Crystal & Space group & Theory & Result & expt. \\
\hline
CuAgSbO$_{4}$ & Imma & r2SCAN meta-GGA & vibrational entropy at 50 K 18.2 J/(mol K); vibrational entropy at 100 K 49.0 J/(mol K); vibrational entropy at 200 K 108.5 J/(mol K); vibrational entropy at 298 K 158.2 J/(mol K); vibrational entropy at 600 K 264.6 J/(mol K); vibrational entropy at 1000 K 350.7 J/(mol K) & - \\
Ta3Be2 & P4/mbm & r2SCAN meta-GGA & convex hull distance ΔE$_{hull}$ 0.0 meV per atom; E$_{coh}$ 6.50 eV per atom; total density of states (TDOS) at E$_{F}$ 0.69 per eV per atom; band value of the electronic specific heat coefficient 8.20 mJ/(mol K²); theoretical density 13.24 g/cm^3; formation energy per atom including spin-orbit coupling -0.208 eV per atom & density 13.27 g/cm³ (X-ray density) \\
SnLa$_{6}$S$_{4}$ & Cmcm & r2SCAN+rVV10 & convex hull distance ΔE$_{hull}$ 33 meV per atom; E$_{coh}$ 5.71 eV per atom; total density of states (TDOS) at E$_{F}$ 0.63 per eV per atom; band value of the electronic specific heat coefficient 16.3 mJ/(mol K²); theoretical density 5.79 g/cm^3; formation energy per atom including spin-orbit coupling -1.970 eV per atom & - \\
ZrCo2Zn & Fm-3m & r2SCAN meta-GGA & convex hull distance ΔE$_{hull}$ 34 meV per atom; E$_{coh}$ 4.38 eV per atom; total density of states (TDOS) at E$_{F}$ 0.42 per eV per atom; band value of the electronic specific heat coefficient 3.92 mJ/(mol K²); theoretical density 8.19 g/cm^3 & - \\
Ga$_{2}$AgMg$_{2}$ & P4/mbm & r2SCAN meta-GGA & convex hull distance ΔE$_{hull}$ 41 meV per atom; E$_{coh}$ 2.53 eV per atom; total density of states (TDOS) at E$_{F}$ 0.30 per eV per atom; band value of the electronic specific heat coefficient 3.50 mJ/(mol K²); theoretical density 5.23 g/cm^3 & - \\
ZnMg$_{31}$O$_{32}$ & Pm$\bar{3}$m & r2SCAN meta-GGA & vibrational entropy at 50 K 6 J/(mol K); vibrational entropy at 100 K 90 J/(mol K); vibrational entropy at 200 K 467 J/(mol K); vibrational entropy at 298 K 877 J/(mol K); vibrational entropy at 600 K 1818 J/(mol K); vibrational entropy at 1000 K 2592 J/(mol K) & - \\
Sn$_{2}$In$_{3}$GeTe$_{6}$ & C2/m & r2SCAN+rVV10 & convex hull distance ΔE$_{hull}$ 70 meV per atom; E$_{coh}$ 3.10 eV per atom; total density of states (TDOS) at E$_{F}$ 0.40 per eV per atom; band value of the electronic specific heat coefficient 11.2 mJ/(mol K²); theoretical density 6.61 g/cm^3; formation energy per atom including spin-orbit coupling -0.266 eV per atom & - \\
NbLi$_{7}$O$_{6}$ & R3 & harmonic phonons in HSE06 (as a correction to r2SCAN's) & lattice vibrational entropy at 298 K from HSE06 harmonic phonons 200 J/(mol K); lattice heat capacity at 298 K from HSE06 harmonic phonons 249 J/(mol K); high-to-low edge ratio of the lowest-lying vibrational band gap with the HSE06 hybrid functional (1 for a gapless spectrum) 1.04; HSE06 highest zone-center phonon frequency without the non-analytical correction 753 cm⁻¹; HSE06 imaginary soft-mode frequency (most negative value, 0 if none) 0 cm⁻¹; lowest HSE06 optical phonon frequency at Γ (negative if imaginary) 184 cm⁻¹ & - \\
Zr3GeO8 & I-42m & r2SCAN meta-GGA & constant-volume heat capacity at 50 K 23 J/(mol K); constant-volume heat capacity at 100 K 79 J/(mol K); constant-volume heat capacity at 200 K 169 J/(mol K); constant-volume heat capacity at 298 K 220 J/(mol K); constant-volume heat capacity at 600 K 274 J/(mol K); constant-volume heat capacity at 1000 K 289 J/(mol K) & - \\
Rh$_{2}$Hf$_{3}$C$_{2}$ & I4/mmm & r2SCAN meta-GGA & convex hull distance ΔE$_{hull}$ 34 meV per atom; E$_{coh}$ 7.43 eV per atom; total density of states (TDOS) at E$_{F}$ 0.19 per eV per atom; band value of the electronic specific heat coefficient 3.08 mJ/(mol K²); theoretical density 12.83 g/cm^3; formation energy per atom including spin-orbit coupling -0.972 eV per atom & - \\
La3Cu4Ga7 & C2/m & r2SCAN meta-GGA & convex hull distance ΔE$_{hull}$ 93 meV per atom; E$_{coh}$ 3.86 eV per atom; total density of states (TDOS) at E$_{F}$ 0.47 per eV per atom; band value of the electronic specific heat coefficient 15.4 mJ/(mol K²); theoretical density 7.26 g/cm^3 & - \\
CoW$_{2}$ & Fmmm & PET-OMAD-S (machine-learned potential) & frequency of the lowest Γ-point optical mode (negative values denote imaginary frequencies) 102.3 cm⁻¹; coefficient of linear expansion at 300 K averaged over the three principal axes 6.256 ppm/K; mean Gruneisen parameter ⟨γ⟩ (300 K) 1.952; heat capacity at 300 K under constant pressure 71.46 J/(mol K); third-law entropy at 298.15 K 98.61 J/(mol K) & - \\
Ni3P2Se8 & P-3m1 & r2SCAN+rVV10 & constant-volume heat capacity at 50 K 103 J/(mol K); constant-volume heat capacity at 100 K 192 J/(mol K); constant-volume heat capacity at 200 K 269 J/(mol K); constant-volume heat capacity at 298 K 295 J/(mol K); constant-volume heat capacity at 600 K 316 J/(mol K); constant-volume heat capacity at 1000 K 321 J/(mol K) & - \\
ZnSr & Pm$\bar{3}$m & r2SCAN meta-GGA & convex hull distance ΔE$_{hull}$ 39 meV per atom; E$_{coh}$ 1.80 eV per atom; total density of states (TDOS) at E$_{F}$ 0.66 per eV per atom; band value of the electronic specific heat coefficient 3.10 mJ/(mol K²); theoretical density 4.34 g/cm^3 & - \\
RhRuMnSi & F$\bar{4}$3m & r2SCAN meta-GGA & convex hull distance ΔE$_{hull}$ 15 meV per atom; E$_{coh}$ 5.55 eV per atom; total density of states (TDOS) at E$_{F}$ 0.34 per eV per atom; band value of the electronic specific heat coefficient 3.24 mJ/(mol K²); theoretical density 9.20 g/cm^3 & - \\
VNbTaN$_{3}$ & P$\bar{6}$ & PBEsol+DMFT & Sommerfeld constant 2.988 mJ/(mol K²) & - \\
Zn$_{3}$PdSc & Pm$\bar{3}$m & r2SCAN meta-GGA & convex hull distance ΔE$_{hull}$ 8 meV per atom; E$_{coh}$ 3.00 eV per atom; total density of states (TDOS) at E$_{F}$ 0.51 per eV per atom; band value of the electronic specific heat coefficient 6.05 mJ/(mol K²); theoretical density 7.18 g/cm^3 & - \\
ordered VW$_{0.5}$Mo$_{0.5}$ & Fm$\bar{3}$m & PBEsol+DMFT & Sommerfeld constant 3.546 mJ/(mol K²) & - \\
Zn$_{5}$Ni$_{6}$Y$_{3}$ & Immm & r2SCAN meta-GGA & convex hull distance ΔE$_{hull}$ 29 meV per atom; E$_{coh}$ 3.79 eV per atom; total density of states (TDOS) at E$_{F}$ 0.62 per eV per atom; band value of the electronic specific heat coefficient 20.3 mJ/(mol K²); theoretical density 7.24 g/cm^3 & - \\
MgZnAl4 & Pmmm & r2SCAN meta-GGA & convex hull distance ΔE$_{hull}$ 83 meV per atom; E$_{coh}$ 2.89 eV per atom; total density of states (TDOS) at E$_{F}$ 0.37 per eV per atom; band value of the electronic specific heat coefficient 5.28 mJ/(mol K²); theoretical density 3.26 g/cm^3 & - \\
MgCr2Se4 & Fd-3m & r2SCAN meta-GGA & vibrational entropy at 50 K 18.2 J/(mol K); vibrational entropy at 100 K 65.8 J/(mol K); vibrational entropy at 200 K 153.3 J/(mol K); vibrational entropy at 298 K 215.6 J/(mol K); vibrational entropy at 600 K 332.5 J/(mol K); vibrational entropy at 1000 K 420.7 J/(mol K) & - \\
Sr2MgZn & P4/mmm & r2SCAN meta-GGA & convex hull distance ΔE$_{hull}$ 39 meV per atom; E$_{coh}$ 1.80 eV per atom; total density of states (TDOS) at E$_{F}$ 0.77 per eV per atom; band value of the electronic specific heat coefficient 7.24 mJ/(mol K²); theoretical density 3.34 g/cm^3 & - \\
YAgC$_{2}$O$_{6}$ & C2/c & r2SCAN meta-GGA & vibrational entropy at 50 K 25 J/(mol K); vibrational entropy at 100 K 71 J/(mol K); vibrational entropy at 200 K 150 J/(mol K); vibrational entropy at 298 K 209 J/(mol K); vibrational entropy at 600 K 339 J/(mol K); vibrational entropy at 1000 K 451 J/(mol K) & - \\
AlPtSr$_{2}$ & Amm2 & r2SCAN meta-GGA & convex hull distance ΔE$_{hull}$ 72 meV per atom; E$_{coh}$ 3.87 eV per atom; total density of states (TDOS) at E$_{F}$ 0.61 per eV per atom; band value of the electronic specific heat coefficient 5.76 mJ/(mol K²); theoretical density 5.50 g/cm^3; formation energy per atom including spin-orbit coupling -0.639 eV per atom & - \\
Eu4Sb2O & I4/mmm & r2SCAN+rVV10 & convex hull distance ΔE$_{hull}$ 0.0 meV per atom; E$_{coh}$ 4.42 eV per atom; total density of states (TDOS) at E$_{F}$ 0.08 per eV per atom; band value of the electronic specific heat coefficient 1.26 mJ/(mol K²); theoretical density 7.35 g/cm^3; formation energy per atom including spin-orbit coupling -1.847 eV per atom & - \\
IrCaO$_{4}$ & P2$_{1}$ & r2SCAN meta-GGA & vibrational entropy at 50 K 7.2 J/(mol K); vibrational entropy at 100 K 28.2 J/(mol K); vibrational entropy at 200 K 75.6 J/(mol K); vibrational entropy at 298 K 116.4 J/(mol K); vibrational entropy at 600 K 206.4 J/(mol K); vibrational entropy at 1000 K 279.0 J/(mol K) & - \\
CaSc3Pd4 & P4/mmm & r2SCAN meta-GGA & convex hull distance ΔE$_{hull}$ 0.0 meV per atom; E$_{coh}$ 4.69 eV per atom; total density of states (TDOS) at E$_{F}$ 0.55 per eV per atom; band value of the electronic specific heat coefficient 10.32 mJ/(mol K²); theoretical density 6.62 g/cm^3 & - \\
MnCo5 & P4/mmm & PBEsol+DMFT & Sommerfeld constant 58.548 mJ/(mol K²) & - \\
ZnPd$_{2}$Y & P6$_{3}$/mmc & r2SCAN meta-GGA & convex hull distance ΔE$_{hull}$ 0.0 meV per atom; E$_{coh}$ 4.27 eV per atom; total density of states (TDOS) at E$_{F}$ 0.43 per eV per atom; band value of the electronic specific heat coefficient 4.04 mJ/(mol K²); theoretical density 8.24 g/cm^3 & - \\
Co$_{2}$Y$_{2}$O$_{5}$ & P4$_{2}$/m & PBEsol+DMFT & Sommerfeld constant 70.047 mJ/(mol K²) & - \\
Ga$_{2}$CoZr$_{3}$Hf$_{3}$ & P$\bar{6}$2m & r2SCAN meta-GGA & convex hull distance ΔE$_{hull}$ 13 meV per atom; E$_{coh}$ 5.60 eV per atom; total density of states (TDOS) at E$_{F}$ 1.04 per eV per atom; band value of the electronic specific heat coefficient 22.14 mJ/(mol K²); theoretical density 9.53 g/cm^3; formation energy per atom including spin-orbit coupling -0.429 eV per atom & - \\
ZnSc$_{2}$La & Immm & r2SCAN meta-GGA & convex hull distance ΔE$_{hull}$ 92 meV per atom; E$_{coh}$ 3.49 eV per atom; total density of states (TDOS) at E$_{F}$ 1.01 per eV per atom; band value of the electronic specific heat coefficient 9.56 mJ/(mol K²); theoretical density 4.83 g/cm^3 & - \\